Computed values

Crystal	Symmetry	Theory	Result
VCo4Al5	P4/mmm	r2SCAN	resistivity times mean free path along worst axis 111 ×10⁻¹⁶ Ω m²
LaRhCuGa2	P4/nmm, #129	r2SCAN	resistivity times mean free path along worst axis 24.7 ×10⁻¹⁶ Ω m²
Mg3Pd2In	P4/mmm, #123	r2SCAN	resistivity times mean free path along worst axis 12.0 ×10⁻¹⁶ Ω m²
LaAgSn	P-6m2	r2SCAN	resistivity times mean free path along worst axis 35.7 ×10⁻¹⁶ Ω m²
Y3C2	R-3c, #167	r2SCAN	resistivity times mean free path along worst axis 95.1 ×10⁻¹⁶ Ω m²; spin polarisation of current 1 %
CaLa2Zn9	R-3m, #166	r2SCAN	resistivity times mean free path along worst axis 14.1 ×10⁻¹⁶ Ω m²
Sr3Ca7Ga4	C2/m, #12	r2SCAN	resistivity times mean free path along worst axis 85.8 ×10⁻¹⁶ Ω m²; spin polarisation of current 87 %
Zr8N7	C2/m, #12	r2SCAN	resistivity times mean free path along worst axis 21.1 ×10⁻¹⁶ Ω m²
HfGeAs	P4/nmm, #129	r2SCAN	resistivity times mean free path along worst axis 46.1 ×10⁻¹⁶ Ω m²
Sc3AsN	Cmcm, #63	r2SCAN	resistivity times mean free path along worst axis 31.1 ×10⁻¹⁶ Ω m²
Sr2Ni2In	Cmmm, #65	r2SCAN	resistivity times mean free path along worst axis 19.1 ×10⁻¹⁶ Ω m²; spin polarisation of current 19 %
YMgSi	Pnma	r2SCAN	resistivity times mean free path along worst axis 28.9 ×10⁻¹⁶ Ω m²; spin polarisation of current 6 %
Zr6In5Al	Immm	r2SCAN	resistivity times mean free path along worst axis 21.6 ×10⁻¹⁶ Ω m²
CuSnP	P-6m2, #187	r2SCAN	resistivity times mean free path along worst axis 27.0 ×10⁻¹⁶ Ω m²
InHf4S8	R-3m	r²SCAN+rVV10	resistivity times mean free path along worst axis 593 ×10⁻¹⁶ Ω m²
Ba4TeI4	C2/m, #12	r²SCAN+rVV10	resistivity times mean free path along worst axis 93.1 ×10⁻¹⁶ Ω m²
Sc2MoRu5B2	P4/mbm	r2SCAN	resistivity times mean free path along worst axis 24.2 ×10⁻¹⁶ Ω m²
AuVTe4	P2/m, #10	r²SCAN+rVV10	resistivity times mean free path along worst axis 459 ×10⁻¹⁶ Ω m²
La8RuIr2Pt	P2/m, #10	r2SCAN	resistivity times mean free path along worst axis 27.9 ×10⁻¹⁶ Ω m²
Ba2Rh3AuSn4	P-4m2, #115	r2SCAN	resistivity times mean free path along worst axis 48.8 ×10⁻¹⁶ Ω m²
CuMnIn2Se4	I-42m	r²SCAN+rVV10	resistivity times mean free path along worst axis 39.5 ×10⁻¹⁶ Ω m²; spin polarisation of current -1 %
La2Pd6Si	R-3m, #166	r2SCAN	resistivity times mean free path along worst axis 25.4 ×10⁻¹⁶ Ω m²
YSc3	P63/mmc	r2SCAN	resistivity times mean free path along worst axis 33.0 ×10⁻¹⁶ Ω m²; spin polarisation of current 2 %
Eu2FeVO6	P21/c, #14	r²SCAN+U	resistivity times mean free path along worst axis 103 ×10⁻¹⁶ Ω m²; spin polarisation of current 100 %